DFT results

| compound | functional | remark | result | lab value |
|---|---|---|---|---|
| t-HfO2(100)/barium ditelluride (112) heterojunction | r2SCAN+rVV10 with HSE06 band edges | - | VBM of HfO2 relative to BaTe2 -3.98 eV; CBM of HfO2 relative to BaTe2 1.25 eV | - |
| arsenic pentoxide (100)/zinc tin arsenide (100) heterojunction | r2SCAN+rVV10 with HSE06 band edges | - | VBM of As2O5 relative to ZnSnAs2 -4.01 eV; CBM of As2O5 relative to ZnSnAs2 -0.86 eV | - |
| aluminum phosphide (111)B/ditellurium pentoxide (100) heterojunction, lattice match 3 | r2SCAN+rVV10 with HSE06 band edges | - | VBM of AlP relative to Te2O5 1.37 eV; CBM of AlP relative to Te2O5 0.303 eV | - |
| zinc telluride (111)B/hexagonal cadmium selenide (0001)A heterojunction | r2SCAN+rVV10 with HSE06 band edges | - | VBM of ZnTe relative to CdSe 0.722 eV; CBM of ZnTe relative to CdSe 1.30 eV | the interface of ZnTe with CdSe: valence band offset 0.64 eV (in size); the interface of ZnTe with CdSe (zincblende): conduction band offset 1.22 eV (in size, film, type II alignment, x-ray photoelectron spectroscopy) |
| Cmcm BaZnOS(010) on P-4m2 InGaP2(001) [zincblende (100)] | r2SCAN+rVV10 with HSE06 band edges | - | VBM of BaZnOS relative to InGaP2 -1.40 eV; CBM of BaZnOS relative to InGaP2 0.20 eV | - |
| F-43m ZnSe(100) on I-42d MgGeP2(001) | r2SCAN+rVV10 with HSE06 band edges | not checked against measurements | VBM of ZnSe relative to MgGeP2 0.13 eV; CBM of ZnSe relative to MgGeP2 0.39 eV | - |
| I41/amd TbAsO4(100) on P3221 CaIr2P2(10-10) | r2SCAN+rVV10 with HSE06 band edges | 4f levels left out | VBM of TbAsO4 relative to CaIr2P2 -4.88 eV; CBM of TbAsO4 relative to CaIr2P2 0.45 eV | - |
| silver indium sulfide (103)/copper gallium diselenide (103) heterojunction, lattice match 3 | r2SCAN+rVV10 with HSE06 band edges | not checked against measurements | VBM of AgInS2 relative to CuGaSe2 -0.59 eV; CBM of AgInS2 relative to CuGaSe2 -0.50 eV | - |
| magnesium fluoride (110)/yttrium fluoride (010) heterojunction | r2SCAN+rVV10 with HSE06 band edges | - | VBM of MgF2 relative to YF3 0.118 eV; CBM of MgF2 relative to YF3 -0.565 eV | - |
| Sr2PdO3(001)/aluminum arsenide (111)A heterojunction | r2SCAN+rVV10 with HSE06 band edges | - | VBM of Sr2PdO3 relative to AlAs -1.07 eV; CBM of Sr2PdO3 relative to AlAs -1.02 eV | - |
| aluminum antimonide (110)/germanium monosulfide (100) heterojunction | r2SCAN+rVV10 with HSE06 band edges | - | VBM of AlSb relative to GeS 0.734 eV; CBM of AlSb relative to GeS 0.599 eV | - |
| antimony trisulfide (100)/gallium selenide (0001) (P6_3/mmc) heterojunction | r2SCAN+rVV10 with HSE06 band edges | - | VBM of Sb2S3 relative to GaSe -0.33 eV; CBM of Sb2S3 relative to GaSe -0.34 eV | - |
| silver chloride (100)/SnSb2Te4(0001) heterojunction, lattice match 2 | r2SCAN+rVV10 with HSE06 band edges | - | VBM of AgCl relative to SnSb2Te4 -0.858 eV; CBM of AgCl relative to SnSb2Te4 1.28 eV | - |
| cubic zinc sulfide (110)/germanium selenide (001) heterojunction | r2SCAN+rVV10 with HSE06 band edges | - | VBM of ZnS relative to GeSe -1.22 eV; CBM of ZnS relative to GeSe 0.85 eV | - |
| gallium antimonide (110)/rubidium iodide (110) heterojunction | r2SCAN+rVV10 with HSE06 band edges | - | VBM of GaSb relative to RbI 2.60 eV; CBM of GaSb relative to RbI -1.39 eV | - |
| Ia-3 Lu2O3(110) on P-4m2 InGaP2(112) [zincblende (110)] | r2SCAN+rVV10 with HSE06 band edges | - | VBM of Lu2O3 relative to InGaP2 -2.16 eV; CBM of Lu2O3 relative to InGaP2 1.78 eV | - |
| CuBSe2(101)/rhombohedral barium titanate (11-20) heterojunction | r2SCAN+rVV10 with HSE06 band edges | - | VBM of CuBSe2 relative to BaTiO3 3.12 eV; CBM of CuBSe2 relative to BaTiO3 1.80 eV | - |
| Bi2MoO6(100)/gallium arsenide (110) heterojunction | r2SCAN+rVV10 with HSE06 band edges | - | VBM of Bi2MoO6 relative to GaAs -3.00 eV; CBM of Bi2MoO6 relative to GaAs -1.26 eV | - |
| 4H silicon carbide (10-10)/zinc silicon nitride (100) heterojunction, lattice match 2 | r2SCAN+rVV10 with HSE06 band edges | - | VBM of SiC relative to ZnSiN2 0.0916 eV; CBM of SiC relative to ZnSiN2 -1.65 eV | - |
| P63/mmc K3As(0001) on P42/mnm SnO2(101) | r2SCAN+rVV10 with HSE06 band edges | - | VBM of K3As relative to SnO2 3.01 eV; CBM of K3As relative to SnO2 0.886 eV | - |
| BaB2Se6(001)/SiGe(110) heterojunction | r2SCAN+rVV10 with HSE06 band edges | - | VBM of BaB2Se6 relative to SiGe -1.47 eV; CBM of BaB2Se6 relative to SiGe 0.11 eV | - |
| I-42d SiO2(100) on Ia-3 Lu2O3(110) | r2SCAN+rVV10 with HSE06 band edges | - | VBM of SiO2 relative to Lu2O3 -2.27 eV; CBM of SiO2 relative to Lu2O3 -0.163 eV | - |
| I4/mcm Ba3SiO5(112) on Pn-3m Cu2O(110) | r2SCAN+rVV10 with HSE06 band edges | - | VBM of Ba3SiO5 relative to Cu2O -0.726 eV; CBM of Ba3SiO5 relative to Cu2O 2.26 eV | - |
| cubic zirconia(110)/scandium niobate (110) heterojunction | r2SCAN+rVV10 with HSE06 band edges | - | VBM of ZrO2 relative to ScNbO4 0.46 eV; CBM of ZrO2 relative to ScNbO4 0.32 eV | - |
| K2HgO2(001)/copper vanadium selenide (100) heterojunction | r2SCAN+rVV10 with HSE06 band edges | - | VBM of K2HgO2 relative to Cu3VSe4 -0.47 eV; CBM of K2HgO2 relative to Cu3VSe4 1.12 eV | - |
| Si3Ge(112) [diamond structure (110)]/strontium pyrotantalate (010) heterojunction | r2SCAN+rVV10 with HSE06 band edges | - | VBM of Si3Ge relative to Sr2Ta2O7 3.68 eV; CBM of Si3Ge relative to Sr2Ta2O7 0.15 eV | - |
| ruthenium diantimonide (101)/silver oxide (100) heterojunction | r2SCAN+rVV10 with HSE06 band edges | - | VBM of RuSb2 relative to Ag2O 0.784 eV; CBM of RuSb2 relative to Ag2O 0.275 eV | - |
| distrontium silicide (100)/strontium cyanamide (11-20) heterojunction | r2SCAN+rVV10 with HSE06 band edges | - | VBM of Sr2Si relative to SrCN2 3.19 eV; CBM of Sr2Si relative to SrCN2 -0.426 eV | - |
| R-3c InF3(10-11) on Pnma GeSe(100) | r2SCAN+rVV10 with HSE06 band edges | - | VBM of InF3 relative to GeSe -5.16 eV; CBM of InF3 relative to GeSe -0.0571 eV | - |
| P42/mnm ZnF2(101) on I4/mmm Bi2O2Te(112) | r2SCAN+rVV10 with HSE06 band edges | - | VBM of ZnF2 relative to Bi2O2Te -4.44 eV; CBM of ZnF2 relative to Bi2O2Te 1.51 eV | - |
| magnesium selenide (100)/Ga2AsP(001) [zincblende (100)] heterojunction | r2SCAN+rVV10 with HSE06 band edges | - | VBM of MgSe relative to Ga2AsP -1.16 eV; CBM of MgSe relative to Ga2AsP -0.38 eV | - |
| magnesium silicide (111)/hexagonal cadmium selenide (0001)A heterojunction | r2SCAN+rVV10 with HSE06 band edges | - | VBM of Mg2Si relative to CdSe 1.44 eV; CBM of Mg2Si relative to CdSe 0.52 eV | - |